DFT results

crystal & space group & case & functional & result \\
\hline
BiFO₂Pb & P1̄ & - & r²SCAN & calculated density 8.73 g/cm³ \\
Mg₂Ni₉Y & R3̄m & - & r²SCAN & calculated density 7.08 g/cm³; E_compound − E_competing phases -4 meV per atom; energy of cohesion 4.35 eV/atom; total DOS at the Fermi energy 0.67 per eV per atom \\
CaFeLaO₄ & Aem2 & - & r²SCAN+U & calculated density 5.40 g/cm³; E_compound − E_competing phases 50 meV per atom \\
InLu₃O & Pm3̄m & - & GGA-PBE & calculated density 10.66 g/cm³; energy of cohesion 4.88 eV/atom; total DOS at the Fermi energy 0.69 per eV per atom \\
F₃LiMn & P1 & - & r²SCAN & calculated density 3.52 g/cm³; E_compound − E_competing phases 42 meV per atom; energy of cohesion 4.45 eV/atom \\
Al₄BaIrSi₂ & P4/mmm & - & GGA-PBE & calculated density 5.30 g/cm³; E_compound − E_competing phases -41 meV per atom; energy of cohesion 4.55 eV/atom; total DOS at the Fermi energy 0.28 per eV per atom \\
Cl₆TaTl & F4̄3m & spin polarization neglected & r²SCAN & calculated density 4.03 g/cm³; energy of cohesion 3.76 eV/atom \\
FeMnS₃Tl & Ama2 & - & r²SCAN & calculated density 4.77 g/cm³; E_compound − E_competing phases 89 meV per atom; energy of cohesion 3.81 eV/atom \\